First-principles data

r²SCAN predicts that Zn<sub>2</sub>PbBaF<sub>8</sub> (space group I-4) has an energy separation between the two highest valence bands of 0.76 eV. r2SCAN+rVV10 gives ZnYCsTe<sub>2</sub>Se (space group Cmcm) a mean Cs Bader volume of 37.6 Å^3, a mean Y Bader volume of 15.8 Å^3, a mean Zn Bader volume of 15.6 Å^3, a mean Te Bader volume of 46.8 Å^3 and a mean Se Bader volume of 34.9 Å^3. HSE06 predicts that KAlSeS (space group C2) has an absorption edge at α = 10 μm⁻¹ of 5.158 eV, an optical reflectance for 589 nm light of 10.57 %, a n(589 nm) of 1.964, an extinction coefficient at 589 nm of 0.000, a n(193 nm) of 2.611 and an extinction coefficient at 193 nm of 1.062. r²SCAN gives Zn<sub>2</sub>P<sub>2</sub>S<sub>7</sub> (space group C2) (absolute temperature 300 K) a κ<sub>L</sub> ∥ a (within one 100 nm grain) of 3.0 W/m-K, an intragranular κ<sub>lat</sub> along the b axis (grain size 100 nm) of 2.0 W/m-K and a single-grain lattice thermal conductivity κ<sub>l</sub> (c axis, 100 nm grain) of 2.4 W/m-K. r²SCAN gives Pd8PtAl2 (space group C2/m) a N_4d(E<sub>F</sub>) of Pd in states/(eV·Pd atom) of 0.52, a N_5d(E<sub>F</sub>) of Pt in states/(eV·Pt atom) of 1.13 and a N_3p(E<sub>F</sub>) of Al in states/(eV·Al atom) of 0.18. r²SCAN predicts that Ir<sub>2</sub>RhScB (space group P4/mmm) has a 2p orbital population per B atom (occupied states) of 2.6 and an occupied B 2p band center relative to the Fermi level of -5.51 eV. r2SCAN+rVV10 predicts that HfBaSe<sub>3</sub> (space group P-1) has a G of 14.8 GPa, an elastic modulus of 39.4 GPa, a Poisson coefficient of 0.33, a ρ of 6.48 g/cm³, an inverse volume compressibility of 37.6 GPa and a Ranganathan–Ostoja-Starzewski anisotropy index of 7.4. HSE06+SOC predicts that electrons in LiCaAlN2 (space group P21/c) has a largest ratio of power factor to scattering time at 300 K of 15 ×10¹⁰ W/(m K² s), a largest ratio of power factor to scattering time at 600 K of 40 ×10¹⁰ W/(m K² s) and a largest ratio of power factor to scattering time at 900 K of 63 ×10¹⁰ W/(m K² s). r²SCAN gives LaNb2Co9 (space group R-3m) a principal EFG component V<sub>zz</sub> at the La site of 0.58 ×10²¹ V/m², a quadrupole asymmetry parameter for lanthanum of 0.00, a La NQCC (absolute value) of 2.87 MHz, a highest NQR transition frequency for La of 0.616 MHz, a principal EFG component V<sub>zz</sub> at the Nb site of 6.64 ×10²¹ V/m² and a quadrupole asymmetry parameter for niobium of 0.00. r²SCAN predicts that Cu<sub>2</sub>PO<sub>4</sub>F (space group C2/c) has a calculated VBM–CBM gap of 1.2 eV. r²SCAN predicts that CoMnHf<sub>2</sub> (space group Fm-3m) (remark: metallic, and in good metals electrons carry most of the heat) has a bulk modulus divided by modulus of rigidity of 1.88, a longitudinal elastic wave velocity (v<sub>l</sub>) of 4.71 km/s, a speed of sound (transverse waves) of 2.62 km/s, an average sound speed v<sub>avg</sub> of 2.92 km/s, a Debye temperature of 348 K and an amorphous limit of the lattice thermal conductivity of 0.89 W/m-K. r²SCAN predicts that Ni<sub>5</sub>YP<sub>2</sub> (space group Immm) has a principal EFG component V<sub>zz</sub> at the Y site of 2.59 ×10²¹ V/m², a quadrupole asymmetry parameter for yttrium of 0.58, a principal EFG component V<sub>zz</sub> at the P site of 2.18 ×10²¹ V/m² and a quadrupole asymmetry parameter for phosphorus of 0.47.